Calculated properties

r2SCAN meta-GGA gives orthorhombic Mo$_{5}$Ta (space group Cmmm) an absorption cross section per particle volume (C$_{abs}$/V) for a small sphere immersed in water, 400 to 700 nm of 9.8 μm²/μm³ and an absorption cross section per particle volume (C$_{abs}$/V) for a small sphere immersed in water, 700 to 1350 nm of 4.1 μm²/μm³.

r2SCAN meta-GGA predicts that trigonal CrMo$_{6}$V$_{2}$ (space group P$\bar{3}$m1) has an absorption cross section per particle volume (C$_{abs}$/V) for a small sphere immersed in water, 400 to 700 nm of 9.3 μm²/μm³ and an absorption cross section per particle volume (C$_{abs}$/V) for a small sphere immersed in water, 700 to 1350 nm of 3.4 μm²/μm³.

r2SCAN meta-GGA predicts that tetragonal Ga$_{4}$Au$_{3}$PdLa$_{2}$ (space group P$\bar{4}$m2) has an absorption cross section per particle volume (C$_{abs}$/V) for a small sphere immersed in water, 400 to 700 nm of 24 μm²/μm³ and an absorption cross section per particle volume (C$_{abs}$/V) for a small sphere immersed in water, 700 to 1350 nm of 5.2 μm²/μm³.

r2SCAN meta-GGA gives hexagonal InBiO$_{2}$ (space group P6$_{3}$/mmc) an absorption cross section per particle volume (C$_{abs}$/V) for a small sphere immersed in water, 400 to 700 nm of 26 μm²/μm³ and an absorption cross section per particle volume (C$_{abs}$/V) for a small sphere immersed in water, 700 to 1350 nm of 2.2 μm²/μm³.

r²SCAN+rVV10 gives cubic Sb$_{5}$Se$_{8}$ (space group F$\bar{4}$3m) an absorption cross section per particle volume (C$_{abs}$/V) for a small sphere immersed in water, 400 to 700 nm of 6.8 μm²/μm³ and an absorption cross section per particle volume (C$_{abs}$/V) for a small sphere immersed in water, 700 to 1350 nm of 2.9 μm²/μm³.

r2SCAN meta-GGA predicts that orthorhombic Pd$_{2}$ZrSc (space group Cmcm) has an absorption cross section per particle volume (C$_{abs}$/V) for a small sphere immersed in water, 400 to 700 nm of 22 μm²/μm³ and an absorption cross section per particle volume (C$_{abs}$/V) for a small sphere immersed in water, 700 to 1350 nm of 5.6 μm²/μm³.

r2SCAN meta-GGA gives Sr2InAl (space group Amm2) an absorption cross section per particle volume (C$_{abs}$/V) for a small sphere immersed in water, 400 to 700 nm of 30 μm²/μm³ and an absorption cross section per particle volume (C$_{abs}$/V) for a small sphere immersed in water, 700 to 1350 nm of 6.4 μm²/μm³.

r2SCAN meta-GGA predicts that cubic Mo$_{4}$ZrSc (space group F$\bar{4}$3m) has an absorption cross section per particle volume (C$_{abs}$/V) for a small sphere immersed in water, 400 to 700 nm of 9.6 μm²/μm³ and an absorption cross section per particle volume (C$_{abs}$/V) for a small sphere immersed in water, 700 to 1350 nm of 3.1 μm²/μm³.